Calculated properties

orthorhombic InAgF₅ in Immm
functional: r²SCAN
2p orbital population per F atom (occupied states): 5.6
F 2p-band center vs. VBM (occupied states): -2.58 eV

Tl3OBr in P63/mmc
functional: r²SCAN+rVV10
4p orbital population per Br atom (occupied states): 5.3
Br 4p-band center vs. VBM (occupied states): -2.48 eV

monoclinic AmAg₃F₇ in Cm
functional: r²SCAN
2p orbital population per F atom (occupied states): 5.6
F 2p-band center vs. VBM (occupied states): -4.11 eV

tetragonal In₈Sb in I4/mmm
functional: r²SCAN
5p orbital population per Sb atom (occupied states): 3.1
DOS-weighted average of E − E_F over occupied Sb 5p states: -2.95 eV